DFT results

[r²SCAN+U] FeMo₂O₈Tl in P-3m1, trigonal: magnetic moment = 0.00 μB/formula unit